First-principles data

crystal; symmetry; system; theory; remark; result
YPtGa3; I4mm; -; DFT (r2SCAN); -; "absorption of a small sphere in water (400 to 700 nm) 16 μm²/μm³; absorption of a small sphere in water (700 to 1350 nm) 5.1 μm²/μm³"
Sr3Ag4Zn4; Immm; -; DFT (r2SCAN); -; "daylight through a 10 nm film 38 %; width of hyperbolic range 0.00 eV; mean interband ε2 from 800 to 2500 nm 36"
PtO2(O2); C2/m; -; r²SCAN+rVV10; -; mean electron effective mass 2.90 electron masses
Co5Ni3; I-4m2; -; DFT (r2SCAN); -; "reflectance (450 nm) 63 %; reflectance (550 nm) 61 %; reflectance (633 nm) 64 %; reflectance (650 nm) 65 %"
IrAlS; Pmn21; -; DFT (r2SCAN); -; volume 16.3 Å³ per atom
PdNiAgIn2; P3m1; -; hybrid DFT (HSE06); -; volume 18.2 Å³ per atom
Sc6FeP2; Pmc21; -; DFT (r2SCAN); -; volume 19.1 Å³ per atom
CsDyS2; R-3m; temperature: 300 K; r²SCAN+rVV10; -; "lattice thermal conductivity (a) 4.6 W/(m K); lattice thermal conductivity (b) 4.6 W/(m K); lattice thermal conductivity (c) 3.0 W/(m K)"
V (vanadium); Im-3m; substitutional gadolinium (Gd_V), 1 out of 32; DFT (r2SCAN); doubtful: the cells may be in different spin or electronic states, so their differences needn't come from the stated change; density of states within about 0.4 eV of the Fermi level 1.243 states/eV per atom
Mg2Al3MoS8; R-3m; -; DFT (r2SCAN); -; "elastic constant (C11) 145 GPa; elastic constant (C12) 57.2 GPa; elastic constant (C13) 53.0 GPa; elastic constant (C33) 166 GPa; elastic constant (C44) 32.5 GPa; elastic constant (C14) 15.6 GPa"
Ca2Cu3GaAl4; P-4m2; -; DFT (r2SCAN); -; states at the Fermi level 0.39 per eV per atom
MgScIr2Ga2; P-3m1; -; optB88-vdW; -; density of states within about 0.2 eV of the Fermi level 0.279 states/eV per atom
AgAl5S8; F-43m; -; DFT (r2SCAN); -; "nearest neighbours (Al–S) 2.33 Å; nearest neighbours (Ag–S) 2.40 Å"
NaMoIn2F6; Fm-3m; -; r²SCAN+rVV10; doubtful; hole mass (harmonic mean over directions) 7.582 m_e
amorphous Ge-doped In2O3 (12 cation % Ge); -; -; r²SCAN+rVV10; a learned potential made the glass; "density 6.511 g/cm³; Young's modulus 103.155 GPa; mean coordination of the cations 5.422; mean bond length 2.119 Å; formation energy -1.777 eV/atom"
Ca5LaAg4Ga2; I4mm; two widely spaced dopants; HISS; -; density of states within about 0.4 eV of the Fermi level 0.540 states/eV per atom
ZnWO4 (zinc tungstate); C2/c; neutral oxygen vacancy (V_O), 8f site at (0.23, 0.46, 0.26), O-rich conditions; r²SCAN+rVV10; -; "unrelaxed formation energy 5.46 eV; change of net moment 0.0 μB"
B1 NaI(110) on SnSe(100) (Pnma); -; -; r²SCAN+rVV10 with HSE06 band edges; -; "valence offset (film less substrate) -1.29 eV; conduction offset (film less substrate) 2.20 eV"
NdBi2O4I; P4/mmm; conduction electrons; hybrid DFT (HSE06); -; "highest power factor over relaxation time (300 K) 2.3 ×10¹⁰ W/(m K² s); highest power factor over relaxation time (600 K) 6.5 ×10¹⁰ W/(m K² s); highest power factor over relaxation time (900 K) 12 ×10¹⁰ W/(m K² s)"
MgSn2O5; Cmc21; wavelength: 266, thickness: 1000, diameter: 30, bias: 2, gap: HSE06, bands: semilocal; AMSET (on r²SCAN's bands); -; "mobility of electrons in the photodiode 161.2 cm²/(V s); mobility of holes in the photodiode 12.9 cm²/(V s)"
LiSe8; C2/m; -; rVV10; -; "density 4.465 g/cm³; mean distance to the nearest neighbour 2.283 Å; lattice constant a 11.27 Å; lattice constant b 8.301 Å; lattice constant c 5.567 Å; β of the conventional cell 114.2 °"
LiNbO3-type PbZnO3; -; temperature: 600 K; DFT (r2SCAN); -; "lattice thermal conductivity (a) 2.8 W/(m K); lattice thermal conductivity (b) 2.8 W/(m K); lattice thermal conductivity (c) 2.6 W/(m K)"
GeVO4 (110); I41md; outermost layer 2 O, subsurface GeV, from the bulk band edges; r²SCAN+U; -; surface electron affinity 5.92 eV
P6/mmm ScB2(0001) on P-6m2 InSe(0001); -; -; r²SCAN+rVV10; -; "shortest distance across 2.54 Å; interface dipole -1.07 eV"